Computed values

| compound | space group | theory | result |
|---|---|---|---|
| CaHf₂O₆Pb | #123 | DFT (PBE) | volume of the unit cell 140.0 Å³; number of atoms in the cell 10 |
| LaGe2Al2 | I4/mmm | DFT (r2SCAN) | volume of the unit cell (Z = 2) 206.1 Å³ |
| In2Ge4O11 | P-1 | r²SCAN+D3(BJ) | volume of the unit cell (17 atoms) 265.7 Å³ |
| Ca₂O₅Sc₂ | #62 | DFT (r2SCAN) | volume of the unit cell (Z = 4) 488.2 Å³ |